cubic Mn3Ni (space group Pm-3m) by GGA-PBE (remark: not the ground state) → volume of the unit cell 42.75 Å³, number of formula units Z 1, volume per atom 10.69 Å³
monoclinic lead metaniobate (space group C2/c) by r2SCAN+rVV10 → unit cell volume (Z = 4) 468.0 Å³
orthorhombic CdMg3O4 (space group Cmmm) by BEEF-vdW → unit-cell volume 173.4 Å³, number of formula units Z 2
TlEuCu2O4 (space group P2/m) by r²SCAN → cell volume V (8 atoms) 127.6 Å³, volume per atom 15.95 Å³
rhombohedral ScTi2VO6 (space group R3) by GGA-PBEsol (remark: doubtful) → cell volume V (hexagonal axes) 313.8 Å³, number of atoms in the cell 30
tetragonal MgCdSe2 (space group P4/mmm) by rev-vdW-DF2 → unit cell volume 88.11 Å³, number of formula units Z 1
zinc blende indium phosphide by DFT-LDA → cell volume V (Z = 4) 198.5 Å³
orthorhombic VMn2Cd (space group Cmmm) by r²SCAN (remark: doubtful) → unit cell volume (8 atoms) 128.1 Å³, volume per atom 16.01 Å³